DFT results

TiNb12Al3 (space group Pmmm) | derived from VASP (r2SCAN) and from the RPA on formation and cohesion (on r2SCAN's orbitals) | ΔE$_{f}$(RPA) − ΔE$_{f}$(DFT) 0.027 eV per atom